Li2CuFeRh4O9 (space group Cm, No. 8) was studied in r²SCAN+U, where its stabilisation energy of the lowest-energy order found (collinear or non-collinear) with respect to the candidate's own magnetic order equals 0.0 meV per magnetic atom, its frozen-geometry noncollinear (NCL) energy gain equals 0.0 meV per magnetic atom, its energy gain of noncollinear order over the lowest collinear state equals 0.0 meV per magnetic atom, its energy gain of noncoplanar order over the lowest coplanar or collinear state equals 0.0 meV per magnetic atom, its stabilization energy of the lowest collinear or noncollinear state relative to the ferromagnet equals 27 meV per magnetic atom and its net magnetization μ₀M with unconstrained spin directions equals 0.00 T.